* Hf3Au2CuAl3 (P-62m): PET-MAD-S 1.6 (machine-learned potential) unit cell volume (9 atoms) 155.7 Å³
* LiBe(SO4)F (P2_1): DFT-r2SCAN unit cell volume (16 atoms) 186.1 Å³